Br$_{6}$KLiSn$_{2}$ [R3] was studied in PBEsol, where its min. optical phonon freq. at Γ (imag. as negative) equals 37.23 cm⁻¹, its average high-frequency dielectric constant equals 5.088 and its n$_{avg}$ (long-wavelength limit, mean over directions) equals 2.256.
Within r2SCAN, Li2Ba2US5 [C2/m] is found to have an average Bader charge of Li of 0.88 e, an average Bader charge of Ba of 1.50 e, an average Bader charge of U of 2.10 e and an average Bader charge of S of -1.37 e.
the zinc indium selenide (100) (I-4)/potassium magnesium fluoride (100) (Pm-3m) heterojunction was studied in r2SCAN+rVV10 with HSE06 band edges, where its valence band offset of ZnIn$_{2}$Se$_{4}$ with respect to KMgF$_{3}$ equals 2.41 eV and its conduction band offset of ZnIn$_{2}$Se$_{4}$ with respect to KMgF$_{3}$ equals -5.57 eV.
I41/amd LuVO4(100) on P-3m1 La2O3(01-11) was studied in r2SCAN+rVV10 with HSE06 band edges, where its valence band offset of LuVO$_{4}$ with respect to La$_{2}$O$_{3}$ equals -1.91 eV and its conduction band offset of LuVO$_{4}$ with respect to La$_{2}$O$_{3}$ equals -2.76 eV.
Holes in the valence band of potassium tetrafluoroaurate [I4/mcm] was studied in r2SCAN with spin–orbit coupling (remark: The holes are so heavy that they may hop rather than move in bands, which the calculation assumes), where its absolute Seebeck coefficient S(T = 600 K) at doping level N = 1e+18 cm⁻³ equals 842 μV K⁻¹, its absolute Seebeck coefficient S(T = 600 K) at doping level N = 1e+19 cm⁻³ equals 644 μV K⁻¹, its absolute Seebeck coefficient S(T = 600 K) at doping level N = 1e+20 cm⁻³ equals 445 μV K⁻¹ and its absolute Seebeck coefficient S(T = 600 K) at doping level N = 1e+21 cm⁻³ equals 244 μV K⁻¹.
CuLaMgP$_{2}$ [P3m1] (-2.4% biaxial strain in the (11-20) plane, other dimensions held) was studied in r2SCAN, where its min. optical phonon freq. at Γ (imag. as negative) equals 101.6 cm⁻¹, its average high-frequency dielectric constant equals 12.31 and its n$_{avg}$ (long-wavelength limit, mean over directions) equals 3.509.
Within r2SCAN, B$_{6}$Co$_{2}$Dy$_{5}$ [R-3m] is found to have a D(E$_{F}$) of 0.32 per eV per atom.
F on O's site next to Li on Zn's site in InGaZnO4 [P2/m] (an ordered alloy) was studied in HSE06, where its complex binding energy for F$_\text{O}^{+}$ + Li$_\text{Zn}^{+}$ → (F$_\text{O}$–Li$_\text{Zn}$)$^{2+}$ (energy released on pairing) equals 0.10 eV, its complex binding energy for F$_\text{O}^{+}$ + Li$_\text{Zn}^{0}$ → (F$_\text{O}$–Li$_\text{Zn}$)$^{+}$ (energy released on pairing) equals 0.24 eV and its complex binding energy for F$_\text{O}^{+}$ + Li$_\text{Zn}^{-}$ → (F$_\text{O}$–Li$_\text{Zn}$)$^{0}$ (energy released on pairing) equals 0.67 eV.